First-principles data

When C6H4PbS2 (space group P21/c) is calculated with r²SCAN+rVV10, the bulk modulus B_0 is 30 GPa.